Computed values

formula, method, result
t-ZrO2(100) with a hexagonal AlN(11-20) overlayer, r2SCAN+rVV10 with HSE06 band edges, valence band step from ZrO2 to AlN 1.51 eV; conduction band step from ZrO2 to AlN 1.46 eV
orthorhombic LaInO3(100) with a tetragonal BaTiO3(110) overlayer, r2SCAN+rVV10 with HSE06 band edges, valence band step from LaInO3 to BaTiO3 0.06 eV; conduction band step from LaInO3 to BaTiO3 -1.01 eV